Formula, Symmetry, Method, Result
AgCuPdO₄, Imma, r2SCAN meta-GGA, silver site moment -0.05 μ_B; copper site moment 0.15 μ_B
C6H18O6P3RuS6, C2/c, r²SCAN+rVV10, ruthenium site moment 0.68 μ_B
Ba₄RhSn, C2/c, r2SCAN meta-GGA, tin site moment 0.03 μ_B
Ti4Mn3Ir, Pmmm, r2SCAN meta-GGA, iridium site moment 0.09 μ_B
LaMgCo₂Ge₂, P4mm, r2SCAN meta-GGA, cobalt site moment 1.05 μ_B
GdBiF₆, Amm2, r2SCAN meta-GGA, gadolinium site moment 6.89 μ_B
Ce₃VO₆, R3̄, r²SCAN+U, cerium site moment 0.82 μ_B